At the WC level, SrPd₂In (Pmma) (remark: doubtful: it includes the strain energy of another functional's geometry) shows an energy relative to the P63/mmc structure of 10.31 meV/atom.